BaSnZnSb₂ (Cmc2₁, no. 36) by r2SCAN → lowest optical phonon at the zone centre (negative if imaginary) 44.79 cm⁻¹
ordered Ca₀.₂Sr₀.₈ (R3̄m, no. 166) by HSE06 → lowest optical phonon at the zone centre (negative if imaginary) 64.54 cm⁻¹
ordered Cd₀.₂₅Hg₀.₂₅Zn₀.₅S (R3m, no. 160), -1.5% uniaxial strain parallel to [112̄0] by HSE06 → lowest optical phonon at the zone centre (negative if imaginary) 29.39 cm⁻¹
Cu₂CdGeSe₂S₂ (P1, no. 1) by r2SCAN → lowest optical phonon at the zone centre (negative if imaginary) 59.26 cm⁻¹